Calculated properties

1. rhombohedral HgBiP (R3m, #160): DFT-PBEsol unit cell volume (hexagonal axes) 235.6 Å³, number of formula units Z 3
2. Rb2Ag2HfS4 (C222): r²SCAN+rVV10 unit cell volume 482.6 Å³, number of formula units Z 2
3. orthorhombic VRhP (Pnma, #62): DFT-r2SCAN unit cell volume 159.2 Å³, number of atoms in the cell 12
4. orthorhombic GeO (Pnma, #62): r²SCAN+rVV10 unit cell volume (Z = 4) 123.2 Å³
5. ScAs2P3 (P21/m): DFT-r2SCAN unit cell volume 240.0 Å³, number of atoms in the cell 12
6. tetragonal LaMg2Ge2 (P4/mmm, #123): DFT-r2SCAN unit cell volume 112.2 Å³, number of atoms in the cell 5
7. monoclinic SnSi3O8 (C2, #5): DFT-PBEsol unit cell volume 375.2 Å³, number of atoms in the cell 24, volume per atom 15.63 Å³
8. cubic TaGe (P2_13, #198): DFT-PBEsol unit cell volume (8 atoms) 131.4 Å³